| crystal | symmetry | method | result |
|---|---|---|---|
| Ca2AuP | Fm-3m | DFT (LDA) | unit-cell volume (16 atoms) 337.8 Å³ |
| ScMgNiPd | F-43m, No. 216 | DFT-r2SCAN | unit-cell volume 253.3 Å³; number of formula units Z 4; volume per atom 15.83 Å³ |
| Na2BiCu4O8 | P2/c | DFT-r2SCAN | unit-cell volume 381.6 Å³; number of atoms in the cell 30 |
| Hf4AlC2Te | P-6m2, No. 187 | DFT-PBEsol | unit-cell volume (8 atoms) 133.3 Å³; volume per atom 16.66 Å³ |
| Cs2CaCl4 | I4/mmm, No. 139 | optB88-vdW | unit-cell volume 487.5 Å³; number of atoms in the cell 14 |
| Ti5TaC4 | P3m1, No. 156 | PET-OMat-S (machine-learned potential) | unit-cell volume (10 atoms) 125.4 Å³ |
| Sr8Mn2FeN8 | C2/m, No. 12 | DFT-r2SCAN | unit-cell volume (38 atoms) 719.3 Å³; volume per atom 18.93 Å³ |
| BaSrPdO3 | Imm2, No. 44 | DFT-r2SCAN | unit-cell volume 195.7 Å³; number of formula units Z 2; volume per atom 16.31 Å³ |
| BaMn4N3 | P4/mmm, No. 123 | DFT-r2SCAN | unit-cell volume 106.6 Å³; number of atoms in the cell 8 |
| AuIn2 | Fm-3m, No. 225 | PBE+D3(BJ) | unit-cell volume 286.0 Å³; number of formula units Z 4 |
| PtSiS | Pca21, No. 29 | DFT-r2SCAN | unit-cell volume (Z = 4) 196.1 Å³ |
| PdMg | P4/mmm, No. 123 | PET-OMAD-S (machine-learned potential) | unit-cell volume (Z = 1) 31.07 Å³ |